Calculated properties

Within r2SCAN + SOC, electron transport in MgHfO$_{3}$ (magnesium hafnate) [#161] is found to have a (S²σ/τ)_max at T = 300 K of 33 ×10¹⁰ W/(m K² s), a (S²σ/τ)_max at T = 600 K of 48 ×10¹⁰ W/(m K² s) and a (S²σ/τ)_max at T = 900 K of 54 ×10¹⁰ W/(m K² s).